r²SCAN+rVV10 predicts that ScSI [Pmmn] has a cell volume V of 176.8 Å³ and a number of formula units Z of 2. PBE gives Ni<sub>2</sub>B [I4/mcm] a cell volume V (Z = 4) of 105.3 Å³.